Simulation summary

1. BiTe2S in Cmcm, No. 63, start: r²SCAN: G0W0@r2SCAN lifetime of electrons at 2 eV by G0W0 7.9 fs, inelastic mean free path of electrons at 2 eV by G0W0 5.5 nm, lifetime of holes at 2 eV by G0W0 8.2 fs, inelastic mean free path of holes at 2 eV by G0W0 4.3 nm, inelastic mean free path of electrons at 5 eV by G0W0 2.2 nm
2. TlTi3S6 in P-3m1, No. 164: G0W0@r2SCAN lifetime of electrons at 2 eV by G0W0 1.98 fs, inelastic mean free path of electrons at 2 eV by G0W0 0.3 nm, inelastic mean free path of electrons at 5 eV by G0W0 0.5 nm, lifetime of holes at 2 eV by G0W0 7.1 fs, inelastic mean free path of holes at 2 eV by G0W0 2.6 nm
3. TiAg2 in P6/mmm, No. 191: G0W0@r2SCAN lifetime of electrons at 2 eV by G0W0 2.6 fs, inelastic mean free path of electrons at 2 eV by G0W0 0.9 nm, inelastic mean free path of electrons at 5 eV by G0W0 0.7 nm, lifetime of holes at 2 eV by G0W0 3.3 fs, inelastic mean free path of holes at 2 eV by G0W0 2.7 nm
4. TaWC2 in P4/mmm: G0W0@r2SCAN lifetime of electrons at 2 eV by G0W0 6.1 fs, inelastic mean free path of electrons at 2 eV by G0W0 3.2 nm, inelastic mean free path of electrons at 5 eV by G0W0 2.2 nm, lifetime of holes at 2 eV by G0W0 8.4 fs, inelastic mean free path of holes at 2 eV by G0W0 6.2 nm
5. Sr2Pd in C2/m: G0W0@r2SCAN lifetime of electrons at 2 eV by G0W0 3.6 fs, inelastic mean free path of electrons at 2 eV by G0W0 1.1 nm, inelastic mean free path of electrons at 5 eV by G0W0 0.3 nm, lifetime of holes at 2 eV by G0W0 8.6 fs, inelastic mean free path of holes at 2 eV by G0W0 1.5 nm
6. YScTe2 in P-3m1, No. 164: G0W0@r2SCAN lifetime of electrons at 2 eV by G0W0 2.0 fs, inelastic mean free path of electrons at 2 eV by G0W0 0.6 nm, inelastic mean free path of electrons at 5 eV by G0W0 0.5 nm
7. Nb3B2 in P-3m1: G0W0@r2SCAN lifetime of electrons at 2 eV by G0W0 6.6 fs, inelastic mean free path of electrons at 2 eV by G0W0 3.8 nm, inelastic mean free path of electrons at 5 eV by G0W0 0.7 nm, lifetime of holes at 2 eV by G0W0 7.8 fs, inelastic mean free path of holes at 2 eV by G0W0 1.8 nm
8. SrAgGe in P-6m2, No. 187: G0W0@r2SCAN lifetime of electrons at 2 eV by G0W0 8.0 fs, inelastic mean free path of electrons at 2 eV by G0W0 4.6 nm, inelastic mean free path of electrons at 5 eV by G0W0 1.2 nm, lifetime of holes at 2 eV by G0W0 2.5 fs, inelastic mean free path of holes at 2 eV by G0W0 1.8 nm